Crystal; Space group; Theory; Result
Cs3Pb2I3Br4; Immm; r²SCAN+rVV10; "electron effective mass along the b axis 0.085 m0; electron effective mass along the a axis 0.94 m0"
Cl12Cs4MnSb; P4/mmm; r²SCAN+U+rVV10; "me* in the ab plane 1.3 m0; electron effective mass along c 2.9 m0"
Li2BaGeS4; I-42m; r²SCAN; "me* in the ab plane 0.50 m0; electron effective mass along c 0.40 m0"
BaH2O8Te2; P2_1/c; r²SCAN; "me* (16° from a*) 0.50 m0; electron mass transverse to that direction 0.63 m0"
C11H17NO4; Cc; r²SCAN+rVV10; "me* (23° from a*) 5.5 m0; me* at 6° from [10−1] 17 m0"
Ag3AsSe3; C2/c; r²SCAN; "effective mass of electrons at an angle of 2° to the crystallographic c axis 0.55 m0; electron effective mass along the b axis 0.89 m0; me* (2° from a*) 2.2 m0"
AgSSe2SrY; Cmcm; r²SCAN; "electron effective mass along the a axis 0.42 m0; electron effective mass along the b axis 0.80 m0; electron effective mass along c 1.1 m0"
Br6NaPuRb; P-31c; r²SCAN+rVV10; me* in the ab plane 26 m0
Ba2NdO6W; C2/m; r²SCAN+U; "me* (2° from a*) 0.54 m0; effective mass of electrons at an angle of 2° to the crystallographic c axis 1.1 m0; electron effective mass along the b axis 1.1 m0"
AgCuF3; C2/m; r²SCAN; "electron effective mass along c 5.3 m0; electron effective mass along the b axis 5.9 m0"
MgO6Sc2V; P1; r²SCAN+U; "me* (11° from [100]) 7.9 m0; me* at 18° from [01−1] 11 m0; electron effective mass at 19° from the normal to the ac plane 26 m0"
RbAgZnCl4; P21/m; r²SCAN+rVV10; "me* (3° from [100]) 0.40 m0; electron effective mass along the b axis 0.41 m0; electron effective mass at 3° from the normal to the ab plane 0.45 m0"
NaSb; P21/c; r²SCAN+rVV10; "me* (13° from a*) 0.28 m0; electron effective mass along the b axis 0.43 m0; effective mass of electrons at an angle of 13° to the crystallographic c axis 0.46 m0"
GaSe2Tl; I4/mcm; r²SCAN+rVV10; "me* in the ab plane 0.47 m0; electron effective mass along c 0.27 m0"
ErMoO4F; P21/c; r²SCAN; "electron effective mass along the a axis 2.5 m0; me* (⊥ ab) 3.3 m0; electron effective mass along the b axis 18 m0"
TlPu2I6; P-31m; r²SCAN+rVV10; "me* in the ab plane 15 m0; electron effective mass along c 47 m0"
BiHf2InNi2; I-42d; r²SCAN; "me* in the ab plane 0.52 m0; electron effective mass along c 0.66 m0"
B2CoCu2O6; P2_1/c; r²SCAN+U; "me* at 9° from [101] 6.0 m0; me* (25° from [100]) 14 m0"
ordered CaTe0.8Se0.2; Immm; r²SCAN+rVV10; "electron effective mass along the b axis 0.35 m0; electron effective mass along the a axis 0.39 m0; electron effective mass along c 0.45 m0"
C16H11Cl4CsO6; P-1; r²SCAN+rVV10; "me* (6° from [100]) 2.0 m0; me* at 10° from b 5.7 m0"
C15H17Cl2NO; Cc; r²SCAN+rVV10; "me* (5° from a*) 1.7 m0; effective mass of electrons at an angle of 5° to the crystallographic c axis 2.6 m0; electron effective mass along the b axis 2.6 m0"
O8ReSm3; P2_1/c; r²SCAN; "me* at 27° from [101] 1.6 m0; electron effective mass along the b axis 2.5 m0; me* at 12° from [10−1] 18 m0"
FeO4Ta; Pbcn; r²SCAN+U; "electron effective mass along the a axis 3.3 m0; electron effective mass along c 4.4 m0"
O6Sb2W; P2_1; r²SCAN; "electron effective mass along the b axis 0.91 m0; me* (2° from [100]) 1.7 m0"
Gd7CoI12; P1; r²SCAN+rVV10; conduction-band effective mass along the [111] axis 18 m0
Tl2VBr4Cl2; C2/m; r²SCAN+U+rVV10; "me* (10° from [100]) 4.0 m0; electron effective mass at 10° from the normal to the ab plane 7.7 m0; electron effective mass along the b axis 10 m0"
SrRh2O4; Pmmn; r²SCAN; "electron effective mass along the a axis 1.1 m0; electron effective mass along c 1.1 m0; electron effective mass along the b axis 1.3 m0"
BeCl4GaLi; P2_1/m; r²SCAN+rVV10; "electron effective mass at 9° from the normal to the ab plane 0.77 m0; electron effective mass along the b axis 1.0 m0; me* (9° from [100]) 2.6 m0"
Fe3NaO12V3; P1; r²SCAN+U; electron effective mass along the a axis 5.8 m0
C26H24CdF2N8O10; P-1; r²SCAN+rVV10; "me* at 18° from [1−11] 20 m0; me* at 18° from [111] 47 m0"
BaNp2O7Rb2; I4/mmm; r²SCAN; me* in the ab plane 4.1 m0
CsCuLa2S4; Cmcm; r²SCAN+rVV10; "electron effective mass along the a axis 0.42 m0; electron effective mass along the b axis 1.0 m0; electron effective mass along c 2.0 m0"